Calculated properties

compound  space group  case  method  result
FeBa₂O₃F  P4/nmm  (1 0 0) surface, terminated by FeBa2O3F over FeBa2O3F, from the bulk band edges  HSE06  surface ionization energy 4.50 eV
ZrYN₂  P4/mmm  (1 1 0) surface, 4.7 Å film  r2SCAN  surface energy per unit area 1.31 J/m²